DFT results

* Sc1.5Pt1.5In in Pm, random alloy: DFT-r2SCAN (remark: The cell didn't keep the structure that is given, since its atoms moved up to 3.9 Å from their sites and it was strained by 8%, so its values are those of a distorted form) volume 20.0 Å³/atom